Simulation summary

We ran r2SCAN on hexagonal Sn<sub>3</sub>Ti<sub>5</sub> (space group P6<sub>3</sub>/mcm, No. 193) and found that its unscreened plasma frequency is 2.08 eV, its v<sub>F</sub>,rms is 2.20 ×10⁵ m/s, its ρ<sub>0</sub> × λ is 26.8 ×10⁻¹⁶ Ω m², its minimum plasma frequency is 1.77 eV, its maximum Drude plasma frequency is 2.58 eV and its ρ<sub>0λ</sub> along the best axis is 19.0 ×10⁻¹⁶ Ω m².

When trigonal InYTeO<sub>6</sub> (space group P-31c, No. 163) (at 600 K) is calculated with r2SCAN, the wavenumber below which vibrational modes carry 50% of the heat current is 61 1/cm and the wavenumber below which vibrational modes carry 90% of the heat current is 171 1/cm.

When tetragonal CrMo<sub>4</sub>Nb<sub>3</sub> (space group P4/mmm, No. 123) is calculated with r2SCAN, the niobium 4d occupation number per atom is 4.2, the centre of gravity of the occupied Nb 4d states with respect to the Fermi energy is -2.26 eV, the molybdenum 4d occupation number per atom is 5.2, the centre of gravity of the occupied Mo 4d states with respect to the Fermi energy is -2.25 eV, the chromium 3d occupation number per atom is 5.1 and the centre of gravity of the occupied Cr 3d states with respect to the Fermi energy is -1.92 eV.

We ran r2SCAN+rVV10 on a neutral vacancy on the sulfur sublattice in tetragonal CrCu<sub>2</sub>S<sub>4</sub> (space group P-42m, No. 111) (S-rich) and found that its defect formation enthalpy ΔH<sub>f</sub> is 2.39 eV.

When orthorhombic Ni<sub>8</sub>Sr<sub>2</sub>P (space group Amm2, No. 38) is calculated with r2SCAN, the product of resistivity and electron mean free path along the least favourable axis is 32.0 ×10⁻¹⁶ Ω m² and the transport spin polarization P<sub>t</sub> is 19 %.

When KNpSnBr6 (space group P-31c) is calculated with HSE06, the calculated electronic band gap is 3.73 eV.

When orthorhombic V<sub>2</sub>TaB (space group Cmcm, No. 63) is calculated with r2SCAN, the principal EFG component V<sub>zz</sub> at the Ta site is 17.3 ×10²¹ V/m², the tantalum electric field gradient (EFG) asymmetry parameter is 0.21, the magnitude of C<sub>Q</sub>(Ta) is 1328 MHz, the highest NQR transition frequency for Ta is 283 MHz, the principal EFG component V<sub>zz</sub> at the V site is -2.54 ×10²¹ V/m² and the vanadium electric field gradient (EFG) asymmetry parameter is 0.92.

When mobile holes (h⁺) in triclinic Zr<sub>3</sub>HfO<sub>8</sub> (space group P-1, No. 2) is calculated with r2SCAN + SOC, the Seebeck coefficient S at T = 900 K and doping concentration 1e+18 cm⁻³ is 783 μV K⁻¹, the Seebeck coefficient S at T = 900 K and doping concentration 1e+19 cm⁻³ is 585 μV K⁻¹, the Seebeck coefficient S at T = 900 K and doping concentration 1e+20 cm⁻³ is 386 μV K⁻¹ and the Seebeck coefficient S at T = 900 K and doping concentration 1e+21 cm⁻³ is 189 μV K⁻¹.

We ran r2SCAN on Y2Zr2S7 (space group Imm2) and found that its hole mass along the b-axis is 0.31 mₑ, its hole effective mass along the a axis is 0.63 mₑ and its hole effective mass along the c axis is 2.8 mₑ.

We ran r2SCAN on τ-boride Al<sub>3</sub>Co<sub>20</sub>B<sub>6</sub> and found that its bulk modulus K is 223 GPa.

We ran r2SCAN on tetragonal AgY<sub>2</sub>O<sub>4</sub> (space group I4/mmm, No. 139) and found that its C<sub>11</sub> is 348 GPa, its C<sub>12</sub> is 161 GPa, its C<sub>13</sub> is 39.9 GPa, its C<sub>33</sub> is 228 GPa, its C<sub>44</sub> is 4.6 GPa and its C<sub>66</sub> is 123 GPa.

When Ba4LiZn3Ge4 (space group I-42m) is calculated with PET-OMat-S (machine-learned potential), the average volume per atom is 27.4 Å³/atom.

We ran r2SCAN on the (001) surface of Pr2Tl (space group Pmmn) (ending in PrTl over PrTl) and found that its vacuum work function is 3.32 eV.

When the orthorhombic CuNaF<sub>3</sub>(001) surface (space group Pnma, No. 62) (5.4 Å film) is calculated with r2SCAN, the surface energy is 0.38 J/m^2.

When cadmium on the sulfur site in hawleyite (CdS) (in the growth that favours it most) is calculated with r2SCAN with HSE06 band edges, the defect formation energy ΔH<sub>D</sub>,q (q = +2, E<sub>F</sub> = E<sub>V</sub>) is -0.97 eV.

When hexagonal InVTiC (space group P-6m2, No. 187) is calculated with r2SCAN, the volume-normalised absorption cross-section of a small spherical particle in water over 400–700 nm is 13 μm²/μm³ and the volume-normalised absorption cross-section of a small spherical particle in water over 700–1350 nm is 4.5 μm²/μm³.

We ran r2SCAN on Y3Ni2Ga7 (space group Cmmm) and found that its bare conduction-electron plasma energy E<sub>p</sub> is 4.24 eV, its minimum unscreened plasma energy over polarizations is 2.55 eV, its first (lowest) plasmon energy is 14.11 eV, its −ε′/ε″ (633 nm) is 0.48, its absorptance averaged over the solar spectrum in the opaque limit is 40 % and its luminous transmittance of a 10 nm thick film is 31 %.

We ran r2SCAN on trigonal Ba<sub>2</sub>NF (space group P-3m1, No. 164) and found that its m<sub>e</sub>* is 0.68 mₑ.

When anhydrite II (CaSO<sub>4</sub>) is calculated with LC-ωPBE, the calculated electronic band gap is 13.90 eV.

When Sn3Bi3Sb (space group P-1) is calculated with r2SCAN+rVV10, the unscreened plasma frequency is 7.39 eV, the v<sub>F</sub>,rms is 11.5 ×10⁵ m/s, the ρ<sub>0</sub> × λ is 11.0 ×10⁻¹⁶ Ω m², the minimum plasma frequency is 6.55 eV, the maximum Drude plasma frequency is 8.08 eV and the ρ<sub>0λ</sub> along the best axis is 9.57 ×10⁻¹⁶ Ω m².

We ran r2SCAN on monoclinic Be<sub>2</sub>AgCsF<sub>6</sub> (space group C2/c, No. 15) and found that its m<sub>e</sub>* is 0.82 mₑ.

We ran r2SCAN on monoclinic SnCu<sub>4</sub>Li<sub>3</sub>O<sub>8</sub> (space group C2/m, No. 12) and found that its unscreened plasma frequency is 2.08 eV, its v<sub>F</sub>,rms is 3.84 ×10⁵ m/s, its ρ<sub>0</sub> × λ is 46.3 ×10⁻¹⁶ Ω m², its minimum plasma frequency is 0.09 eV, its maximum Drude plasma frequency is 2.82 eV and its ρ<sub>0λ</sub> along the best axis is 22.5 ×10⁻¹⁶ Ω m².

When Y3PdPt2In3 (space group P-62m) is calculated with r2SCAN, the reflectivity at 450 nm is 49 %, the reflectivity at 550 nm is 51 %, the reflectivity at 633 nm is 48 % and the reflectivity at 650 nm is 48 %.

When orthorhombic Ga<sub>4</sub>LaNaS<sub>8</sub> (space group Fddd, No. 70) is calculated with r2SCAN, the bulk/shear modulus ratio is 1.62, the P-wave velocity V<sub>P</sub> is 4.49 km/s, the shear wave velocity is 2.62 km/s, the average elastic wave velocity v<sub>m</sub> is 2.90 km/s, the Debye temperature is 305 K and the minimum lattice thermal conductivity is 0.67 W/m·K.